DFT results

Formula; Space group; Case; Method; Remark; Result
Ba(ClO3)2·H2O; C2/c, #15; N at the O position, site 8f at 0.12 0.36 0.12, in equilibrium with the phases into which the crystal would decompose; r2SCAN with HSE06 band edges; -; "E_form at the VBM (q = +1) 4.80 eV; E_form at the VBM (q = 0) 6.05 eV; E_form at the VBM (q = -1) 8.95 eV"
BaAu2O4; I4_1/a, #88; O vacancy, in equilibrium with the phases into which the crystal would decompose; r2SCAN with HSE06 band edges; -; "E_form at the VBM (q = 0) 1.36 eV; E_form at the VBM (q = -1) 3.60 eV; E_form at the VBM (q = -2) 6.45 eV"
Cd3BeS4; I-42m, #121; Cd vacancy, site 2a at 0 0 0, in the growth that favours it most; r2SCAN with HSE06 band edges; -; "E_form at the VBM (q = +4) 0.86 eV; E_form at the VBM (q = +2) 0.85 eV; E_form at the VBM (q = +1) 2.10 eV; E_form at the VBM (q = 0) 2.80 eV; E_form at the VBM (q = -1) 3.15 eV; E_form at the VBM (q = -2) 4.47 eV"
V2O5; Pnma, #62; H interstitial, in equilibrium with the phases into which the crystal would decompose; r2SCAN+rVV10 with HSE06 band edges; -; "E_form at the VBM (q = +1) -2.41 eV; E_form at the VBM (q = 0) 0.29 eV"
Na2Ta4O11; R-3c; Ta vacancy, site 6b at 0 0 0, in the growth that favours it most; r2SCAN with HSE06 band edges; -; E_form at the VBM (q = -5) 17.74 eV
CsErZnSe3; Cmcm, #63; Se vacancy, site 8f at 0 0.38 0.56, in the growth that favours it most; r2SCAN+rVV10 with HSE06 band edges; further charges may be stable; "E_form at the VBM (q = +2) -0.65 eV; E_form at the VBM (q = +1) 0.43 eV; E_form at the VBM (q = 0) 1.62 eV"
CuSbS3; R-3, #148; N at the S position, in the growth that favours it most; r2SCAN+rVV10 with HSE06 band edges; -; "E_form at the VBM (q = +1) 4.04 eV; E_form at the VBM (q = 0) 4.03 eV; E_form at the VBM (q = -1) 4.09 eV"
BaCu4S3; Cmcm; interstitial S, in the growth that favours it most; r2SCAN with HSE06 band edges; "further charges may be stable; The perfect crystal gains by a distortion that a defect or a carrier set off in another calculation, so it is probably unstable at 0 K, and these numbers are for the undistorted form"; "E_form at the VBM (q = 0) 1.60 eV; E_form at the VBM (q = -1) 3.07 eV; E_form at the VBM (q = -2) 3.99 eV"
BaZn2(PO4)2; P2_1/c, #14; O interstitial, in the growth that favours it most; r2SCAN with HSE06 band edges; -; "E_form at the VBM (q = +2) 1.92 eV; E_form at the VBM (q = +1) 1.75 eV; E_form at the VBM (q = 0) 2.87 eV; E_form at the VBM (q = -1) 5.88 eV; E_form at the VBM (q = -2) 9.27 eV"
NaVO2F2; P2_1, #4; H interstitial, in the growth that favours it most; r2SCAN with HSE06 band edges; further charges may be stable; E_form at the VBM (q = +1) -2.53 eV
rhombohedral SbI3; -; H interstitial, in the growth that favours it most; r2SCAN+rVV10 with HSE06 band edges; -; "E_form at the VBM (q = +1) 0.48 eV; E_form at the VBM (q = 0) 2.32 eV; E_form at the VBM (q = -1) 3.10 eV"
Ca4MgSi2N6; Fddd, #70; La at the Ca position, site 16g at 0.12 0.12 0.47, in the growth that favours it most; r2SCAN with HSE06 band edges; further charges may be stable; "E_form at the VBM (q = +1) -1.84 eV; E_form at the VBM (q = -1) 5.06 eV; E_form at the VBM (q = -2) 8.77 eV"
4H-SiC; -; Pb at the C position, site 2b at 1/3 2/3 0.44, in the growth that favours it most; r2SCAN with HSE06 band edges; -; E_form at the VBM (q = -2) 16.45 eV
K2GeF6; P-3m1; Sr on K's site, in the growth that favours it most; r2SCAN with HSE06 band edges; -; "E_form at the VBM (q = +1) -5.08 eV; E_form at the VBM (q = -1) 9.00 eV"
GeSi2O6; C2/c, #15; H interstitial, in the growth that favours it most; r2SCAN with HSE06 band edges; -; "E_form at the VBM (q = +1) -2.25 eV; E_form at the VBM (q = 0) 2.45 eV; E_form at the VBM (q = -1) 6.80 eV"
orthorhombic SnSe; Pnma, #62; O at the Se position, in the growth that favours it most; r2SCAN+rVV10 with HSE06 band edges; -; E_form at the VBM (q = 0) 0.86 eV